Calculated properties

LiNbO3-type magnesium titanate in #161, biaxially strained by -2% in the (0001) plane | AM05 | mh* (harmonic average over directions) 1.810 m0
CdSiN2 in I-42d, -1.2% biaxial strain in the (001) plane | r²SCAN | mh* (harmonic average over directions) 1.024 m0 | E_strain 2.461 meV/atom | average in-plane normal stress (+ tensile, − compressive) -2.720 GPa